Calculated properties

Hf2Fe [Fd-3m]; r2SCAN + SOC; local orbital moment on Fe for spin quantisation along the c axis: 0.041 Bohr magnetons; Fe orbital moment for magnetization along [110]: 0.033 Bohr magnetons
YCo2Ga2B [P4/mmm, #123]; r2SCAN + SOC; local orbital moment on Co for spin quantisation along the c axis: 0.023 Bohr magnetons; local orbital moment on B for spin quantisation along the c axis: -0.003 Bohr magnetons; mL(Co) with spins along the a direction: 0.030 Bohr magnetons; mL(B) with spins along the a direction: 0.001 Bohr magnetons
In2VTe4 [P-3m1, #164]; r2SCAN + SOC; mL(V) with spins along the a direction: -0.042 Bohr magnetons
Co3Ni3Pt [P63/m]; r2SCAN + SOC; local orbital moment on Co for spin quantisation along the c axis: 0.071 Bohr magnetons; local orbital moment on Ni for spin quantisation along the c axis: 0.037 Bohr magnetons; mL(Ni) with spins along the a direction: 0.043 Bohr magnetons
LaYCo8B2 [P6/mmm, #191]; r2SCAN + SOC; local orbital moment on La for spin quantisation along the c axis: -0.015 Bohr magnetons; local orbital moment on Y for spin quantisation along the c axis: -0.005 Bohr magnetons; mL(La) with spins along the a direction: -0.009 Bohr magnetons; mL(Y) with spins along the a direction: -0.006 Bohr magnetons
CrMn2CoN [P4/mmm, #123]; r2SCAN + SOC; mL(Cr) with spins along the a direction: -0.015 Bohr magnetons; mL(Co) with spins along the a direction: 0.079 Bohr magnetons
Fe2CoRhP2 [Pmc21]; r2SCAN + SOC; orbital moment μL of Rh for b-axis magnetisation: 0.005 Bohr magnetons; local orbital moment on Rh for spin quantisation along the c axis: 0.006 Bohr magnetons
VPd2Pt4 [C2/m]; r2SCAN + SOC; orbital moment μL of V for b-axis magnetisation: 0.034 Bohr magnetons
NiRhPd2 [P4/mmm]; r2SCAN + SOC; local orbital moment on Ni for spin quantisation along the c axis: 0.087 Bohr magnetons; mL(Ni) with spins along the a direction: 0.071 Bohr magnetons
CrMnRu2 [Amm2, #38]; r2SCAN + SOC; orbital moment per Mn atom for M ∥ [0 1 −0.06]: 0.027 Bohr magnetons
Mn2Pd2PtAu2 [C2/m]; r2SCAN + SOC; orbital moment μL of Au for b-axis magnetisation: 0.011 Bohr magnetons
Pb3VCl8 [C222]; r2SCAN + SOC; orbital moment μL of V for b-axis magnetisation: -0.034 Bohr magnetons; local orbital moment on V for spin quantisation along the c axis: -0.034 Bohr magnetons
La3Ni2Pt13 [P6/mmm]; r2SCAN + SOC; local orbital moment on Ni for spin quantisation along the c axis: 0.018 Bohr magnetons; mL(Ni) with spins along the a direction: 0.003 Bohr magnetons
Y12Co6Al [Im-3, #204]; r2SCAN + SOC; mL(Y) with spins along the a direction: -0.004 Bohr magnetons; mL(Co) with spins along the a direction: 0.047 Bohr magnetons
ZrRhPt6 [P4/mmm, #123]; r2SCAN + SOC; local orbital moment on Zr for spin quantisation along the c axis: -0.004 Bohr magnetons
CrSnSe3 [R-3, #148]; r2SCAN + SOC; local orbital moment on Se for spin quantisation along the c axis: 0.001 Bohr magnetons; mL(Se) with spins along the a direction: 0.003 Bohr magnetons
TaNbMnB4 [Imm2]; r2SCAN + SOC; mL(Mn) with spins along the a direction: 0.047 Bohr magnetons
FeCu [Cmme]; r2SCAN + SOC; orbital moment μL of Cu for b-axis magnetisation: 0.004 Bohr magnetons; mL(Cu) with spins along the a direction: 0.005 Bohr magnetons
TaCoRuIn [F-43m, #216]; r2SCAN + SOC; local orbital moment on Co for spin quantisation along the c axis: 0.072 Bohr magnetons; local orbital moment on Ru for spin quantisation along the c axis: 0.013 Bohr magnetons; mL(Co) with spins along the a direction: 0.068 Bohr magnetons